Calculated properties

Calculations on LiGd4CuO8 (space group Cmmm) with r²SCAN yield a spacing between the uppermost valence band and the next one of like spin of 0.19 eV.

With r2SCAN+rVV10, we obtain for K4CePr3S8 (space group R-3m) a spacing between the uppermost valence band and the next one of like spin of 1.94 eV and an absolute energy difference between the majority- and minority-spin VBMs of 1.92 eV.